First-principles data

[r2SCAN+rVV10] CdAl2SiP4 in Pmn21: conventional cell volume = 331.2 Å³, number of atoms in the cell = 16
[HSE06] orthorhombic CdCaSrAsSb in Cmc2₁: conventional cell volume (20 atoms) = 593.4 Å³
[HSE06] monoclinic CdZnHgBeS₄ in Cm: conventional cell volume (Z = 2) = 334.8 Å³
[r2SCAN+U] Pu7SiCl12 in R-3: conventional cell volume (hexagonal axes, Z = 3) = 1949 Å³
[PBEsol] hexagonal NbTaCN in P6̄m2: conventional cell volume = 87.59 Å³, number of formula units Z = 2
[r²SCAN] monoclinic intermetallic La₂Cu₅PdAl in Cm: conventional cell volume = 318.6 Å³, number of formula units Z = 2, volume per atom = 17.70 Å³
[PBE] trigonal Mg₂CdZnS₄ (magnesium cadmium zinc sulfide) in P3m1: conventional cell volume = 184.5 Å³, number of formula units Z = 1
[MACE-MPA-0 (machine-learned potential)] cubic intermetallic RuMo₂Al in Fm3̄m: conventional cell volume = 241.7 Å³, number of formula units Z = 4, volume per atom = 15.11 Å³